Computed values

hexagonal Sc<sub>2</sub>TaAlC<sub>2</sub> [P6<sub>3</sub>/mmc] was studied in r²SCAN, where its unit cell volume (Z = 2) equals 178.1 Å³.
trigonal MgZnSSe [P3m1] was studied in PET-OMat-S (machine-learned potential), where its unit cell volume equals 187.3 Å³ and its number of formula units Z equals 2.
Al [Fm-3m] was studied in revPBE, where its unit cell volume (4 atoms) equals 66.99 Å³.
monoclinic Ga<sub>6</sub>As<sub>2</sub>Sb<sub>3</sub>P [Cm] was studied in GGA-PBEsol, where its unit cell volume equals 599.9 Å³, its number of atoms in the cell equals 24 and its volume per atom equals 25.00 Å³.
Within r2SCAN+rVV10, orthorhombic Cs<sub>4</sub>In<sub>3</sub>AlSi<sub>2</sub>P<sub>8</sub> [P222] is found to have a unit cell volume of 998.3 Å³ and a number of formula units Z of 2.
rhombohedral CsIO<sub>3</sub> [R3m] was studied in SCAN+rVV10, where its unit cell volume (hexagonal axes) equals 293.2 Å³ and its number of atoms in the cell equals 15.
(SF3)(BF4) [Pnma] was studied in rev-vdW-DF2, where its unit cell volume (Z = 4) equals 475.9 Å³.
Within GGA-PBE, monoclinic SiGeO<sub>4</sub> [P2<sub>1</sub>/c] is found to have a unit cell volume of 106.4 Å³ and a number of formula units Z of 2.
tetragonal CaAl<sub>2</sub>TiO<sub>6</sub> [P4/mmm] was studied in r²SCAN, where its unit cell volume (10 atoms) equals 95.18 Å³.
C16 RhZr<sub>2</sub> was studied in MS-PBEl, where its unit cell volume equals 239.2 Å³, its number of atoms in the cell equals 12 and its volume per atom equals 19.93 Å³.
cubic Ir<sub>7</sub>Ni [Fm-3m] was studied in LDA, where its unit cell volume (32 atoms) equals 432.3 Å³.
tetragonal LuInOSe<sub>2</sub> [P4/nmm] was studied in MACE-MPA-0 (machine-learned potential), where its unit cell volume (Z = 2) equals 213.2 Å³.
α-Fe was studied in LDA, where its unit cell volume (2 atoms) equals 20.91 Å³.
epsilon-TaN [P-62m] was studied in GGA-PBEsol, where its unit cell volume (Z = 3) equals 67.27 Å³.
Ti2Ni7 [C2/m] was studied in EAM (force field), where its unit cell volume (Z = 2) equals 222.0 Å³ and its volume per atom equals 12.33 Å³.
orthorhombic Y<sub>4</sub>AgAl<sub>3</sub> [Pmm2] was studied in r²SCAN, where its unit cell volume equals 198.0 Å³ and its number of formula units Z equals 1.
Ca3N2 [C2/m] was studied in r²SCAN, where its unit cell volume equals 513.6 Å³ and its number of atoms in the cell equals 30.
monoclinic YBi<sub>3</sub>S<sub>6</sub> [P2<sub>1</sub>/m] was studied in r2SCAN+rVV10, where its unit cell volume (Z = 2) equals 501.0 Å³.
monoclinic Ni<sub>2</sub>SiP<sub>3</sub> [P2<sub>1</sub>] was studied in r²SCAN, where its unit cell volume equals 164.3 Å³ and its number of atoms in the cell equals 12.
GeSb2Te4 [R3m] was studied in optB86b-vdW, where its unit cell volume (hexagonal axes) equals 653.1 Å³ and its number of formula units Z equals 3.
Within PET-OMat-S (machine-learned potential), monoclinic HfTaW<sub>4</sub>C<sub>4</sub> [P2/m] is found to have a unit cell volume (10 atoms) of 123.1 Å³.
Within r²SCAN, hexagonal Cu<sub>3</sub>S<sub>2</sub> [P6<sub>3</sub>/mmc] is found to have a unit cell volume of 158.5 Å³, a number of atoms in the cell of 10 and a volume per atom of 15.85 Å³.
Br3 Cl3 K2 Ru1 [R3m] was studied in GGA-PBE, where its unit cell volume (hexagonal axes, 27 atoms) equals 807.7 Å³ and its volume per atom equals 29.92 Å³.
cubic ThRh<sub>3</sub>C [Pm-3m] was studied in r2SCAN+rVV10, where its unit cell volume equals 75.65 Å³ and its number of atoms in the cell equals 5.